Q: What does SevenNet-l3i5 (machine-learned potential) give for monoclinic V3GaO8 (Cm, no. 8)?
A: The cell volume V is 285.6 Å³ and the number of atoms in the cell is 24.